At the r²SCAN+rVV10 level, Ca2BiAt (R-3m) shows a size of the Bi NMR quadrupolar coupling C$_{Q}$ of 110 MHz, a max. NQR freq. (Bi) of 18.3 MHz, an electric field gradient (EFG) V$_{zz}$ at astatine nuclei of -6.82 ×10²¹ V/m² and an EFG asymmetry (At) of 0.00. At the r²SCAN level, Rb$_{2}$CdSnO$_{4}$ (rubidium cadmium tin oxide) (I-4) shows a size of the O NMR quadrupolar coupling C$_{Q}$ of 5.33 MHz and a max. NQR freq. (O) of 1.57 MHz. According to r²SCAN, Ti$_{6}$As$_{2}$O (C2/m) has a size of the O NMR quadrupolar coupling C$_{Q}$ of 1.49 MHz and a max. NQR freq. (O) of 0.430 MHz. At the r²SCAN level, TiTaN (P3m1) shows a size of the Ta NMR quadrupolar coupling C$_{Q}$ of 338 MHz, a max. NQR freq. (Ta) of 72.5 MHz, an electric field gradient (EFG) V$_{zz}$ at nitrogen nuclei of -0.19 ×10²¹ V/m², an EFG asymmetry (N) of 0.00, a size of the N NMR quadrupolar coupling C$_{Q}$ of 0.093 MHz and a max. NQR freq. (N) of 0.070 MHz.